Simulation summary

PBEsol run on RuNiSi2 (P4/mmm) finished: conventional cell volume (Z = 1) = 46.74 Å³, volume per atom = 11.69 Å³
r2SCAN+D4 run on beta-V2O5 (P21/m) finished: conventional cell volume = 158.1 Å³, number of atoms in the cell = 14, volume per atom = 11.29 Å³
r2SCAN run on Pb3Ru2O8 (C2) finished: conventional cell volume (78 atoms) = 1133 Å³
HSE06 run on cubic MnO (manganese(II) oxide) (#216) finished: conventional cell volume (Z = 4) = 109.6 Å³, volume per atom = 13.70 Å³
PBE run on orthorhombic Ta2NbCN2 (#38) finished: conventional cell volume (12 atoms) = 141.2 Å³, volume per atom = 11.77 Å³
r2SCAN+D4 run on triclinic C4H8N10S8 (#2) finished: conventional cell volume = 406.2 Å³, number of atoms in the cell = 30, volume per atom = 13.54 Å³
r2SCAN run on monoclinic Zr5TiN6 (#12) finished: conventional cell volume (Z = 2) = 280.1 Å³
r2SCAN run on tetragonal Pd15Sn4Te (#123) finished: conventional cell volume = 323.4 Å³, number of atoms in the cell = 20
r2SCAN+rVV10 run on orthorhombic CaTi3Sb4 (#69) finished: conventional cell volume (Z = 8) = 1427 Å³
HSE06 run on trigonal Mg2CdAs2 (#164) finished: conventional cell volume (Z = 1) = 110.1 Å³
r2SCAN+rVV10 run on monoclinic C8H22I6N2Sn2 (#15) finished: conventional cell volume (Z = 4) = 2298 Å³
MACE-MPA-0+D3(BJ) (machine-learned potential) run on rhombohedral Ga2AsPO6 (#160) finished: conventional cell volume (hexagonal axes) = 389.4 Å³, number of formula units Z = 3, volume per atom = 12.98 Å³
r2SCAN run on tetragonal Th2SiS (#141) finished: conventional cell volume (Z = 4) = 411.4 Å³
HSE06 run on monoclinic Ba4PtPd (#12) finished: conventional cell volume (12 atoms) = 561.6 Å³, volume per atom = 46.80 Å³
LDA run on tetragonal Cu2CdGeSe4 (copper cadmium germanium selenide) (#121) finished: conventional cell volume = 361.4 Å³, number of atoms in the cell = 16, volume per atom = 22.59 Å³
SevenNet-l3i5 (machine-learned potential) run on Ca5O4Se (C2/m) finished: conventional cell volume = 346.3 Å³, number of atoms in the cell = 20
PBEsol run on hexagonal RbYS2 (#194) finished: conventional cell volume (8 atoms) = 211.0 Å³
SCAN run on cubic CaCl2 (calcium chloride) (#225) finished: conventional cell volume = 297.5 Å³, number of atoms in the cell = 12
PBEsol run on tetragonal Cs4H3F (#139) finished: conventional cell volume = 466.9 Å³, number of atoms in the cell = 16
r2SCAN run on tetragonal PbHg3Se4 (#121) finished: conventional cell volume = 512.8 Å³, number of atoms in the cell = 16, volume per atom = 32.05 Å³
PBEsol run on rhombohedral In3Al4As7 (#160) finished: conventional cell volume (hexagonal axes, 42 atoms) = 1051 Å³
r2SCAN run on monoclinic RuP8 (#12) finished: conventional cell volume (Z = 2) = 320.0 Å³, volume per atom = 17.78 Å³
LDA run on zinc-blende InP (F-43m) finished: conventional cell volume (8 atoms) = 199.2 Å³, volume per atom = 24.90 Å³
r2SCAN run on CuPS (Pnma) finished: conventional cell volume = 207.6 Å³, number of formula units Z = 4
LDA run on orthorhombic KVBr5Cl (#44) finished: conventional cell volume (16 atoms) = 450.2 Å³
spline MEAM (force field) run on hexagonal diamond Si (P63/mmc) finished: conventional cell volume = 80.05 Å³, number of atoms in the cell = 4, volume per atom = 20.01 Å³
r2SCAN run on ScNiRh2B (Pmma) finished: conventional cell volume (Z = 2) = 129.8 Å³
MACE-MPA-0 (machine-learned potential) run on tetragonal Sc3Ir2Zn (#123) finished: conventional cell volume (6 atoms) = 104.3 Å³
MACE-MPA-0+D3(BJ) (machine-learned potential) run on wurtzite zinc selenide finished: conventional cell volume (4 atoms) = 91.68 Å³
r2SCAN run on TiNb2Rh3 (Cmmm) finished: conventional cell volume (24 atoms) = 369.6 Å³
r2SCAN run on Fe2Pt3Al (C2/m) finished: conventional cell volume (12 atoms) = 168.4 Å³
PBE run on tetragonal Sr2NbTiO6 (#87) finished: conventional cell volume (20 atoms) = 258.4 Å³